1. a-Ge0.4Zr0.4Hf0.2Ox: r2SCAN (remark: a learned potential made the glass) static relative permittivity ε_r 15.353
2. a-Sn0.59Hf0.29In0.12O1.94: r2SCAN (remark: a learned potential made the glass) static relative permittivity ε_r 16.436